First-principles data

C15 ScIr2 (space group Fd-3m) by DFT-r2SCAN → unit cell volume 398.4 Å³, number of formula units Z 8, volume per atom 16.60 Å³
WGaSi (space group P4/nmm) by DFT-r2SCAN → unit cell volume 86.10 Å³, number of atoms in the cell 6
IrSbP (space group P2$_1$/c) by PET-OMat-S+D3(BJ) (machine-learned potential) → unit cell volume (12 atoms) 220.7 Å³
Ba$_3$ZrHf$_2$O$_9$ (space group P4/mmm) by DFT-PBEsol → unit cell volume (15 atoms) 215.7 Å³
CaBi2S4 (space group C2/m) by DFT-PBEsol → unit cell volume 383.5 Å³, number of atoms in the cell 14, volume per atom 27.39 Å³
ZnHf4N3 (space group P63/mmc) by DFT-r2SCAN → unit cell volume (16 atoms) 216.3 Å³, volume per atom 13.52 Å³
In$_5$AlSb$_4$As$_2$ (space group P3m1) by PET-MAD-S 1.6 (machine-learned potential) → unit cell volume (12 atoms) 380.5 Å³
Cs$_3$CrO$_8$ (space group I$\bar{4}$2m) by SevenNet-0+D3(BJ) (machine-learned potential) → unit cell volume 431.6 Å³, number of formula units Z 2, volume per atom 17.98 Å³